First-principles data

La₅Pt₄ (space group C2/m, monoclinic) by r2SCAN → conventional cell volume (18 atoms) 543.4 Å³